First-principles data

We ran r2SCAN+rVV10 on La$_3$GaP$_4$ in Cmc2$_1$ and found that its unit cell volume is 4138 Å³, its number of formula units Z is 20 and its volume per atom is 25.86 Å³. When IrCu2Al in F-43m is calculated with BEEF-vdW, the cell volume V is 213.0 Å³, the number of atoms in the cell is 16 and the volume per atom is 13.31 Å³. When diamond cubic Si in Fd-3m is calculated with DFT (PBE), the conventional cell volume (8 atoms) is 163.4 Å³ and the volume per atom is 20.42 Å³. We ran r2SCAN+D3(BJ) on Sb$_2$SeTe$_2$ in R3m and found that its cell volume V (hexagonal axes) is 458.7 Å³, its number of formula units Z is 3 and its volume per atom is 30.58 Å³. We ran rVV10 on ZrSe2 in Cmc21 and found that its unit cell volume (Z = 4) is 317.1 Å³. When FeIr$_7$ in Fm$\bar{3}$m is calculated with BEEF-vdW (remark: not the ground state), the cell volume is 462.2 Å³ and the number of atoms in the cell is 32. When NaWF6 in Fm-3m is calculated with DFT (PBEsol), the unit cell volume is 587.0 Å³, the number of atoms in the cell is 32 and the volume per atom is 18.35 Å³. We ran DFT-LDA on MnFeCo in P3m1 and found that its unit cell volume is 29.26 Å³ and its number of atoms in the cell is 3. When HfZrSe3Te in P21/m is calculated with PBE+D3(BJ), the volume of the unit cell is 306.0 Å³ and the number of formula units Z is 2. We ran r2SCAN meta-GGA on AlLaCu in P4/nmm and found that its unit cell volume (6 atoms) is 127.3 Å³. We ran DFT (PBEsol) on Sr$_2$NiP in Amm2 and found that its unit cell volume is 195.6 Å³ and its number of atoms in the cell is 8. We ran DFT (PBEsol) on Mg$_2$CdZnO$_4$ in C2/m and found that its unit cell volume is 503.9 Å³ and its number of formula units Z is 6. When FLiBe (Li$_2$BeF$_4$) in Fddd is calculated with r2SCAN+rVV10, the unit cell volume (56 atoms) is 516.3 Å³. When SrOBr in C2/m is calculated with rVV10, the unit-cell volume is 296.7 Å³ and the number of formula units Z is 4. We ran DFT (PBEsol) on SrPdIrGe$_2$ in I$\bar{4}$m2 and found that its volume of the unit cell (10 atoms) is 189.3 Å³. We ran DFT (PBEsol) on Zr$_2$VAl$_3$ in R$\bar{3}$m and found that its cell volume (hexagonal axes) is 312.1 Å³ and its number of atoms in the cell is 18. We ran PW91 on Sr$_2$HfZrO$_6$ in I4/m and found that its cell volume is 282.2 Å³ and its number of formula units Z is 2. When Y2CoSnO6 in P21/c is calculated with r2SCAN+U+rVV10, the conventional cell volume (20 atoms) is 238.8 Å³. When Hf$_2$MoN in Immm is calculated with PET-OMat-S (machine-learned potential), the unit-cell volume (8 atoms) is 128.9 Å³. We ran r2SCAN meta-GGA on Mg$_4$RhPd in P4/nbm and found that its unit-cell volume is 223.2 Å³ and its number of atoms in the cell is 12. When Hf$_4$CN$_2$ in I4/mmm is calculated with SG4, the unit cell volume (14 atoms) is 185.5 Å³. When MgGa$_2$Te$_4$ in R3 is calculated with r2SCAN meta-GGA, the unit cell volume (hexagonal axes) is 2188 Å³ and the number of atoms in the cell is 63. When Cs3K2AuSb2 in P63/mmc is calculated with r2SCAN+rVV10, the unit cell volume is 702.1 Å³ and the number of atoms in the cell is 16. When CsLiS$_2$ in Imm2 is calculated with SevenNet-0 (machine-learned potential), the volume of the conventional unit cell is 306.7 Å³ and the number of atoms in the cell is 8.